When the La0.9Zr0.1O1.55/gallium nitride insulator-semiconductor interface is calculated with r2SCAN with hybrid band edges (remark: a learned potential made the glass), the hole tunneling barrier is 0.132 eV.